Compound & Symmetry & Theory & Remark & Total spin moment [μB/formula unit] \\
\hline
SnTe4V & P3m1, #156 & r²SCAN+rVV10 & another spin order may be lower & 1.62 \\
Pt6VZr & P4/mmm, #123 & r2SCAN & - & 1.59 \\
BaEu2O5Zn & Pnma, #62 & PBE & - & 12.00 \\
NbNiSi & Pnma, #62 & r2SCAN & - & 0.00 \\
CoRu & P3m1, #156 & BLYP & another spin order may be lower & 1.13 \\
As3LuO9 & Cc, #9 & r²SCAN+rVV10 & - & 0.00 \\
MnVO4 & P2/c & r²SCAN+U & - & 4.00 \\
MnS2Zn & P4/mmm, #123 & LDA & another spin order may be lower & 4.00 \\